## MoZr2N [C2/m, No. 12]
N12 results
conventional cell volume: 130.4 Å³
number of atoms in the cell: 8

## ScAlTiO5 [Pnma, No. 62]
HSE06 results
unit cell volume (Z = 4): 360.3 Å³
volume per atom: 11.26 Å³

## KScSe2 [R3m, No. 160]
r2SCAN results
cell volume (hexagonal axes): 315.2 Å³
number of formula units Z: 3

## Zr2Al [I4/mcm]
CHGNet 0.3.0 (machine-learned potential) results
volume of the conventional unit cell: 252.9 Å³
number of atoms in the cell: 12

## In2SeS [P-6m2, No. 187]
PET-OMat-S+D3(BJ) (machine-learned potential) results
unit-cell volume: 222.9 Å³
number of formula units Z: 2

## HfTiO4 [I4_1md, No. 109]
LDA results
unit cell volume: 266.3 Å³
number of atoms in the cell: 24

## Y3Sc3AsS5 [Cm, No. 8]
PBEsol results
unit cell volume: 462.3 Å³
number of atoms in the cell: 24
volume per atom: 19.26 Å³

## MgZn2N2 [Pmma, No. 51]
r2SCAN results
unit cell volume (10 atoms): 118.0 Å³

## CdV2O6 [Amm2, No. 38]
MACE-MPA-0+D3(BJ) (machine-learned potential) results
unit-cell volume: 316.0 Å³
number of atoms in the cell: 18
volume per atom: 17.56 Å³

## Ba2PbO3 [P-1, No. 2]
r2SCAN+rVV10 results
unit cell volume: 240.8 Å³
number of formula units Z: 2

## CdCN2 [R-3m, No. 166]
HSE06+D3 results
unit cell volume (hexagonal axes, 12 atoms): 156.0 Å³

## HfSSe [P3m1, No. 156]
PET-OMAD-S+D3(BJ) (machine-learned potential) results
unit cell volume: 64.20 Å³
number of formula units Z: 1
volume per atom: 21.40 Å³